Calculations on MnScN [#123] with r²SCAN yield a cell volume V (Z = 5) of 187.2 Å³.
With r²SCAN, we obtain for Mo2RhAl5 [#123] a unit cell volume of 118.6 Å³, a number of atoms in the cell of 8 and a volume per atom of 14.82 Å³.
With mBEEF, we obtain for ordered Ga0.5Al0.5Bi [#160] a cell volume V (hexagonal axes, 12 atoms) of 385.5 Å³.
With r²SCAN, we obtain for Ca2MgPd4Ga3 [#115] a volume of the unit cell (Z = 1) of 189.9 Å³.
With r2SCAN+rVV10, we obtain for ClOF [Cc] a conventional cell volume of 400.3 Å³, a number of atoms in the cell of 24 and a volume per atom of 16.68 Å³.
Calculations on PuSnCl5 [#11] with r2SCAN+rVV10 yield a volume of the conventional unit cell of 382.2 Å³ and a number of atoms in the cell of 14.
With r²SCAN, we obtain for AuAg2In [#119] a volume of the unit cell of 146.7 Å³ and a number of atoms in the cell of 8.
With GGA-PBEsol, we obtain for L12 Fe3Ga [#221] a conventional cell volume of 46.78 Å³ and a number of atoms in the cell of 4.
Calculations on Eu2Fe15Al2C3 [#166] with PBE+U yield a unit cell volume (hexagonal axes, 66 atoms) of 831.6 Å³.
With r²SCAN, we obtain for MnZnGe [#62] a cell volume V of 192.0 Å³ and a number of atoms in the cell of 12.
Calculations on SrLa2Fe2O7 [#136] with r2SCAN+U yield a unit cell volume of 632.2 Å³ and a number of formula units Z of 4.
With r²SCAN, we obtain for hexagonal Mn3Ge [#194] a conventional cell volume of 109.3 Å³ and a number of formula units Z of 2.
Calculations on Lu3Sc2N5 [R-3m] with GGA-PBEsol yield a unit cell volume (hexagonal axes, Z = 3) of 369.2 Å³ and a volume per atom of 12.31 Å³.
With GGA-PBEsol, we obtain for TiCo2Cu [#156] a volume of the unit cell (Z = 1) of 47.41 Å³.
With N12, we obtain for RbVBr6 [#12] a unit cell volume of 577.0 Å³ and a number of formula units Z of 2.
Calculations on Ag2CrF8 [P-1] with r²SCAN yield a volume of the unit cell of 139.7 Å³, a number of atoms in the cell of 11 and a volume per atom of 12.70 Å³.
Calculations on ordered Sn0.25Ge0.5Si0.25 [#122] with r²SCAN yield a unit cell volume of 394.2 Å³, a number of atoms in the cell of 16 and a volume per atom of 24.64 Å³.
With PBEsol+D3(BJ), we obtain for BaMgSe2 [#8] a cell volume V of 204.7 Å³ and a number of atoms in the cell of 8.
With rigid-ion Morse (force field), we obtain for BaSrO2 [#123] a volume of the conventional unit cell of 76.11 Å³ and a number of formula units Z of 1.
Calculations on ordered Hf0.5Ti1.5Pt3 [#38] with GGA-PBEsol yield a unit cell volume (20 atoms) of 317.1 Å³.
Calculations on HfIr3Co2RhAs4 [Amm2] with GGA-PBE yield a volume of the conventional unit cell (22 atoms) of 331.2 Å³.
Calculations on Ta2Mo2SeTe7 [#6] with r2SCAN+rVV10 yield a cell volume of 308.1 Å³ and a number of atoms in the cell of 12.
With r²SCAN, we obtain for Sc2AlN3 [#15] a unit cell volume (Z = 4) of 250.4 Å³ and a volume per atom of 10.43 Å³.
With LAK, we obtain for zinc-blende cadmium selenide a unit cell volume (8 atoms) of 242.1 Å³.
Calculations on Mg2Zr3 [#139] with r²SCAN yield a cell volume (Z = 2) of 229.3 Å³.
With r2SCAN+rVV10, we obtain for La2SeI4 [#12] a unit cell volume of 490.4 Å³ and a number of formula units Z of 2.
Calculations on Ca2TaO4 [#139] with TM yield a volume of the conventional unit cell of 190.4 Å³ and a number of atoms in the cell of 14.
With HSE, we obtain for Cu2AlBSe4 [#82] a unit cell volume (Z = 2) of 310.5 Å³ and a volume per atom of 19.40 Å³.
With PET-MAD-S 1.6 (machine-learned potential), we obtain for Mg3Se2S [Cmc21] a volume of the unit cell (Z = 4) of 602.3 Å³.
Calculations on HfAlCN [#156] with PET-OMAD-S (machine-learned potential) yield a unit cell volume of 44.03 Å³, a number of formula units Z of 1 and a volume per atom of 11.01 Å³.
With r²SCAN, we obtain for KYBeF6 [#11] a unit-cell volume (Z = 2) of 235.6 Å³ and a volume per atom of 13.09 Å³.
With r²SCAN, we obtain for TaSn2 [I4/mcm] a volume of the unit cell (12 atoms) of 267.4 Å³.